## ilmenite-type nickel titanium oxide
PBE+U results
remark: other calculations of this phase find no net moment
magnetic moment: 2.0 μB per formula unit

## KLa(CO3)2 (R-3)
r2SCAN+rVV10 results
magnetic moment per formula unit: 0.00 μB

## orthorhombic WNb₂VSe₈ (Pmm2)
HSE06+D3(BJ) results
remark: doubtful; another spin order may be lower
total magnetic moment per formula unit: 2.69 μB

## cubic Si₂₈BC₃ (I-43m)
B3LYP results
total spin moment per formula unit: 0.00 μB

## tetragonal Mn₂MgB₂ (I4/mmm)
PBEsol+SOC results
remark: another spin order may be lower
net moment per formula unit: 0.90 μB

## CsHfOF3 (P-62m)
r2SCAN+rVV10 results
net moment per formula unit: 0.00 μB

## rhombohedral MoBr₃ (molybdenum(III) bromide) (R-3c)
PBEsol+SOC results
remark: not the ground state; doubtful: a missing or small moment may come from starting with too little spin, or none
total magnetic moment: 0.35 μB per formula unit

## hexagonal Mo₂Te₃Se (P6₃/mmc)
r2SCAN+rVV10 results
total magnetic moment: 0.00 μB/formula unit

## monoclinic NiSi₂B₂₉As₃₁ (Cm)
r2SCAN results
total magnetic moment: 0.00 μB per formula unit

## Sr2CdP2 (Pmmn)
r2SCAN results
net moment: 0.00 μB/formula unit

## orthorhombic NbTiTa₂O₈ (Imm2)
PBE results
remark: another spin order may be lower
net moment: 1.49 μB per formula unit

## tetragonal Cu₂EuBaSe₂F₂ (P4mm)
MS-PBEl results
magnetic moment: 7.00 μB/formula unit